Simulation summary

We ran r2SCAN on the (100) face of L12 Ag3Mg (top layer 2 Ag, then MgAg) and found that its workfunction is 4.1 eV.
When SnZnLa (P-6m2, hexagonal) is calculated with r2SCAN, the Zn quadrupolar coupling constant CQ (absolute value) is 4.31 MHz, the highest pure quadrupole resonance frequency of zinc is 1.29 MHz, the Sn-site Vzz is -5.36 ×10²¹ V/m² and the EFG asymmetry parameter η at the Sn site is 0.00.